m-HfO2, interstitial F paired with Sn on the Hf site by DFT-HSE06 (remark: Sn_Hf–F_i(+1) can rearrange into a lower defect; Sn_Hf–F_i(+1) is lower with its parts further apart; Sn_Hf–F_i can rearrange into a lower defect; shallow levels aren't counted) => highest stable charge 1 e
2H-WSe2, O on the Se site paired with Nb on the W site by DFT-HSE06 (remark: shallow levels aren't counted) => highest stable charge 0 e, lowest stable charge -1 e